* Bi3AuSe2 (space group P-3m1): r2SCAN+rVV10 unscreened plasma energy of free electrons 3.17 eV, least unscreened plasma energy over polarisations 1.50 eV, lowest plasmon 7.69 eV, plasmonic quality −ε1/ε2 at 633 nm 0.29, sunlight absorbed by an opaque piece 32 %, daylight through a 10 nm film 13 %